DFT (PBEsol) run on NiPO4 (space group P3_121, No. 152) finished: magnetic moment = 3.0 μB per formula unit
DFT (PBEsol) run on V4AlGeC2 (space group P-6m2) finished: magnetic moment = 0.00 μB per formula unit
DFT-LDA run on VAl2F4 (space group I4/mmm, No. 139) (remark: another spin order may be lower) finished: magnetic moment = 2.25 μB per formula unit
DFT (r2SCAN) run on HfZr3O (space group Pm-3m, No. 221) finished: magnetic moment = 0.00 μB per formula unit
DFT (r2SCAN) run on Sr2NiTaO6 (space group Fm-3m) finished: magnetic moment = 1.0 μB per formula unit
r2SCAN+rVV10 run on ThIrBr (space group P-3m1, No. 164) finished: magnetic moment = 0.00 μB per formula unit
mBEEF run on MnSn6 (space group Cmcm) (remark: another spin order may be lower) finished: magnetic moment = 3.55 μB per formula unit
M06-SX run on NaLiScMnSe4 (space group P2/m, No. 10) (remark: another spin order may be lower) finished: magnetic moment = 4.0 μB per formula unit